First-principles data

## tetragonal ZrHf3N4 [I4/mmm]
r2SCAN results
cell volume V (16 atoms): 187.3 Å³